Simulation summary

RbHgInBr6 (P312) was studied in PET-OMat-S+D3(BJ) (machine-learned potential), where its unit cell volume equals 325.5 Å³, its number of atoms in the cell equals 9 and its volume per atom equals 36.17 Å³.

Within MEAM (force field), intermetallic Cr3Fe (P6_3/mmc) is found to have a volume of the unit cell (Z = 2) of 96.10 Å³.

Within r²SCAN, BaCu2Si2N (I4/mmm) is found to have a unit cell volume of 198.4 Å³ and a number of atoms in the cell of 12.

Within r²SCAN, potassium copper hydride (KCuH2) (Immm) is found to have a conventional cell volume (16 atoms) of 251.4 Å³.

MgZnO2 (P-3m1) was studied in rigid-ion Morse (force field), where its unit cell volume (12 atoms) equals 111.4 Å³.

Within revTPSS, Pt (Fm-3m) is found to have a unit cell volume (4 atoms) of 60.04 Å³.

KSi3O2N3 (R3) was studied in r²SCAN, where its cell volume (hexagonal axes) equals 288.9 Å³ and its number of formula units Z equals 3.

ordered Ta0.25Nb0.75Rh3 (Im-3m) was studied in GGA-PBEsol, where its conventional cell volume equals 454.6 Å³ and its number of atoms in the cell equals 32.

Within PBE+D3(BJ), ZrReS2Te2 (P-6m2) is found to have a unit cell volume of 131.2 Å³, a number of formula units Z of 1 and a volume per atom of 21.87 Å³.

SnGe2Te3 (C2/m) was studied in MACE-MPA-0 (machine-learned potential), where its unit cell volume equals 692.1 Å³ and its number of formula units Z equals 4.

Within PET-MAD-S 1.6 (machine-learned potential), RaB2H6 (R3m) is found to have a unit-cell volume (hexagonal axes, 27 atoms) of 342.4 Å³ and a volume per atom of 12.68 Å³.

intermetallic CaScBi (I4/mmm) was studied in r²SCAN, where its cell volume V equals 347.6 Å³, its number of atoms in the cell equals 12 and its volume per atom equals 28.97 Å³.

Pb3Sn2Se2Te3 (Imm2) was studied in PET-MAD-S 1.6 (machine-learned potential), where its volume of the conventional unit cell equals 640.6 Å³ and its number of atoms in the cell equals 20.

europium tantalum oxide (EuTa7O19) (P-6c2) was studied in r²SCAN, where its unit cell volume (54 atoms) equals 668.5 Å³.

Cs4NaHf3H2F19 (P2_1/m) was studied in r²SCAN, where its conventional cell volume equals 980.2 Å³ and its number of formula units Z equals 2.

Ta2GeB (P6_3/mmc) was studied in GGA-PBEsol, where its volume of the unit cell (8 atoms) equals 115.6 Å³.

BaCO3 (R32) was studied in r²SCAN, where its cell volume (hexagonal axes, 15 atoms) equals 255.0 Å³.

CaF2-type NiSi2 was studied in optB88-vdW, where its cell volume (12 atoms) equals 163.5 Å³.

Within r²SCAN, calcium chromium technetium oxide (Ca2CrTc2O12) (Pbcn) is found to have a unit cell volume (68 atoms) of 1372 Å³.

Within r2SCAN+rVV10, aluminum chromium telluride (Al7Cr3Te14) (P-3) is found to have a unit cell volume of 1450 Å³, a number of atoms in the cell of 48 and a volume per atom of 30.21 Å³.

hafnium niobium nitride (HfNbN) (Pmn2_1) was studied in r2SCAN+SOC, where its unit cell volume (Z = 2) equals 85.68 Å³.

TiHfCN (R3m) was studied in WC, where its volume of the unit cell (hexagonal axes, Z = 3) equals 130.4 Å³.

Sn7SiO16 (Immm) was studied in r²SCAN, where its conventional cell volume equals 553.0 Å³, its number of formula units Z equals 2 and its volume per atom equals 11.52 Å³.

Pb5C4Ge (R3m) was studied in GGA-PBEsol, where its cell volume V (hexagonal axes, 30 atoms) equals 621.6 Å³.

intermetallic ScNbV4 (F-43m) was studied in HSE, where its unit cell volume (Z = 4) equals 376.0 Å³.

strontium tin tungsten oxide (SrSnWO6) (P312) was studied in r2SCAN+D3(BJ)-ATM, where its unit cell volume equals 129.3 Å³ and its number of atoms in the cell equals 9.

MgGeZn4O6 (P3) was studied in SevenNet-l3i5 (machine-learned potential), where its cell volume V (Z = 1) equals 158.3 Å³.

Within r²SCAN, intermetallic MgCu2 (P6_3/mmc) is found to have a cell volume of 168.4 Å³ and a number of atoms in the cell of 12.

intermetallic Mo16AgAu (C2/m) was studied in PET-MAD-S 1.6 (machine-learned potential), where its unit-cell volume (Z = 2) equals 578.0 Å³ and its volume per atom equals 16.05 Å³.

ZrSe3 (P21/m) was studied in r2SCAN+rVV10, where its unit cell volume (8 atoms) equals 192.6 Å³.

Within HSE, In2Y6Ga3Si (I4mm) is found to have a volume of the unit cell of 570.6 Å³, a number of formula units Z of 2 and a volume per atom of 23.77 Å³.

MgMoN2 (P63/mmc) was studied in HSE, where its volume of the unit cell equals 76.00 Å³ and its number of formula units Z equals 2.